DFT results

* K2AuBr2Cl2 (space group Fmmm): HSE06 computed band gap 1.32 eV
* RuWO4 (space group P-421m): r2SCAN+rVV10 net moment 0.00 μB per atom
* LaUO4 (space group R-3m): r2SCAN+U energy above hull 0.0 meV/atom, density 8.69 g/cm³
* AlN (space group F-43m), S on N's site: r2SCAN with HSE06 band edges transition level above valence band (+1/0) 4.47 eV, transition level below conduction band (+1/0) 0.08 eV